Simulation summary

Compound  Symmetry  Method  Result
V₆Mn₂Fe₉B₅  Cm  PBE  unit-cell volume 453.6 Å³; number of atoms in the cell 44; volume per atom 10.31 Å³
PdCu₃InBi  P-6m2  r2SCAN  cell volume V 102.5 Å³; number of formula units Z 1
Hf₂N₂AtBr  C2/c  PET-MAD-S 1.6+D3(BJ) (machine-learned potential)  unit cell volume (24 atoms) 564.7 Å³
BaCd₂Sb₂  Cmc2₁  PBE+D3  volume of the conventional unit cell 656.0 Å³; number of atoms in the cell 20; volume per atom 32.80 Å³
HfTiO4  I-4m2  PET-OMAD-S (machine-learned potential)  unit cell volume (12 atoms) 150.8 Å³
CaCSe₃  R-3c  PBEsol  conventional cell volume (hexagonal axes, 30 atoms) 772.1 Å³
CuFe₄Pd₂Ni  P4/mmm  PBEsol  unit cell volume (Z = 1) 97.13 Å³
NiPt₃Al₈  Pm-3m  PBEsol  cell volume 198.4 Å³; number of formula units Z 1; volume per atom 16.53 Å³